{"formula": "Co6Ga2Zr3", "sg": "Im-3m", "xc": "DFT (PBE)", "volume of the conventional unit cell [Å³]": 627.9, "number of atoms in the cell": 44}
{"formula": "wurtzite carborundum", "xc": "DFT (PBEsol)", "volume of the conventional unit cell (4 atoms) [Å³]": 41.43}
{"formula": "Ca2InTe4Th", "sg": "I4/mmm", "xc": "r²SCAN+rVV10", "volume of the conventional unit cell [Å³]": 521.1, "number of formula units Z": 2}
{"formula": "CuMo5", "sg": "Cmmm", "xc": "DFT (PBEsol)", "volume of the conventional unit cell (Z = 2) [Å³]": 178.6}
{"formula": "Al2CuTi", "sg": "P4/mmm", "xc": "DFT (PBEsol)", "volume of the conventional unit cell (Z = 1) [Å³]": 57.25}
{"formula": "Ag2Ta3", "sg": "I4/mmm", "xc": "DFT (PBEsol)", "volume of the conventional unit cell [Å³]": 171.7, "number of formula units Z": 2}
{"formula": "Mg2STe", "sg": "I-42d", "xc": "PET-MAD-S 1.6 (machine-learned potential)", "volume of the conventional unit cell [Å³]": 442.2, "number of formula units Z": 4, "volume per atom [Å³]": 27.64}
{"formula": "Ga5In3N8", "sg": "P3m1", "xc": "DFT (r2SCAN)", "volume of the conventional unit cell [Å³]": 207.5, "number of formula units Z": 1, "volume per atom [Å³]": 12.97}
{"formula": "AlGaGe6Ni8Y4", "sg": "I-42m", "xc": "PET-OMat-S (machine-learned potential)", "volume of the conventional unit cell [Å³]": 641.1, "number of formula units Z": 2}
{"formula": "W2RuPd2Si4", "sg": "P3m1", "xc": "hybrid DFT (HSE06)", "volume of the conventional unit cell (9 atoms) [Å³]": 146.1}
{"formula": "Ag16Cd7MnO32Si8", "sg": "P1", "xc": "DFT (r2SCAN)", "volume of the conventional unit cell [Å³]": 850.6, "number of atoms in the cell": 64, "volume per atom [Å³]": 13.29}
{"formula": "CaSe3", "sg": "Aea2", "xc": "MACE-MPA-0 (machine-learned potential)", "volume of the conventional unit cell (16 atoms) [Å³]": 435.5, "volume per atom [Å³]": 27.22}